Compound & Space group & Method & Remark & Result \\
\hline
Mg2OS & I-42d & HSE06 & - & conventional cell volume (Z = 4) 260.9 Å³ \\
Rb2Mg2H4ClF & I4/mmm & PET-MAD-S 1.6 (machine-learned potential) & - & unit cell volume 322.4 Å³; number of atoms in the cell 20; volume per atom 16.12 Å³ \\
CSe$_{15}$O$_{32}$ & Cm & HSE06+D3 & - & unit-cell volume (96 atoms) 1365 Å³; volume per atom 14.22 Å³ \\
NaYS2 & R-3m & r²SCAN & - & cell volume (hexagonal axes) 270.7 Å³; number of formula units Z 3 \\
HfTaN$_2$ & P6$_3$/mmc & r²SCAN & - & unit cell volume (Z = 2) 88.40 Å³; volume per atom 11.05 Å³ \\
Ir$_4$Rh$_5$Ni & P4/mmm & r²SCAN & - & cell volume V 136.4 Å³; number of formula units Z 1; volume per atom 13.64 Å³ \\
AgF & P6$_3$/mmc & r²SCAN & - & unit cell volume 71.36 Å³; number of formula units Z 2 \\
W$_4$C$_3$ & R3m & PET-OMat-S (machine-learned potential) & - & volume of the unit cell (hexagonal axes, Z = 3) 238.9 Å³ \\
wurtzite-derived orthorhombic ZnSnN$_2$ & Pna2$_1$ & SevenNet-0+D3(BJ) (machine-learned potential) & - & cell volume (Z = 4) 219.8 Å³ \\
CsCl-type RuAl & - & PET-MAD-S 1.6 (machine-learned potential) & - & unit cell volume (Z = 1) 26.48 Å³; volume per atom 13.24 Å³ \\
CuPt$_3$ & Pmmm & PET-OMAD-S (machine-learned potential) & - & conventional cell volume (Z = 1) 56.91 Å³ \\
Rb3Te2Se & P3 & SevenNet-0+D3(BJ) (machine-learned potential) & doubtful: it relaxed to a cell whose proportions differ from the given one's by over 8% & cell volume V (Z = 2) 499.6 Å³ \\
Co$_5$Pd$_3$ & P3m1 & r²SCAN & - & cell volume 100.3 Å³; number of atoms in the cell 8 \\
LiNi$_6$O$_6$F & I4/mmm & r²SCAN+U & - & conventional cell volume (28 atoms) 254.0 Å³; volume per atom 9.070 Å³ \\
MgAuSb & P63/mmc & PBE & - & unit cell volume 131.0 Å³; number of atoms in the cell 6 \\
Li$_4$RuRhSi$_3$ & Imm2 & r²SCAN & - & volume of the conventional unit cell 285.3 Å³; number of atoms in the cell 18 \\
BCo$_{4}$Tb & P6/mmm & r²SCAN & - & volume of the conventional unit cell 147.5 Å³; number of formula units Z 2 \\
BaCaZn2Sn2 & P-3m1 & HSE06 & - & volume of the unit cell (6 atoms) 169.4 Å³ \\
CsAuSe & Cmcm & PET-OMAD-S (machine-learned potential) & - & unit cell volume (Z = 4) 420.8 Å³ \\
B2 RuTi & - & r²SCAN & - & unit cell volume 28.82 Å³; number of formula units Z 1 \\
Ag$_5$Cl$_7$ & P$\bar{1}$ & r²SCAN+rVV10 & - & unit cell volume (12 atoms) 268.2 Å³ \\
In$_7$GaSb$_8$ & F$\bar{4}$3m & HSE06+D3 & - & conventional cell volume 2090 Å³; number of formula units Z 4 \\
Zr$_4$CoNi$_3$Si$_4$ & Pm & MACE-MPA-0 (machine-learned potential) & - & volume of the unit cell (Z = 1) 180.7 Å³ \\
SiN2S2O8F6 & C2/m & rev-vdW-DF2 & - & conventional cell volume 512.2 Å³; number of atoms in the cell 38; volume per atom 13.48 Å³ \\